DFT results

Ca3N2 (space group P6_3/mmc) was studied in DD-RSH-CAM, where its theoretical band gap equals 1.99 eV. Experiment gives Ca3N2 (α, anti-bixbyite, Ia-3) a band gap of 1.55 eV.
Within rev-vdW-DF2, PtNiRh4La2B2 (space group I4/mmm) is found to have a theoretical band gap of 0.00 eV.